First-principles data

| compound | functional | volume of the unit cell (Z = 12) [Å³] | volume per atom [Å³] |
|---|---|---|---|
| beryllonite (NaBePO4) | RPBE | 976.1 | 11.62 |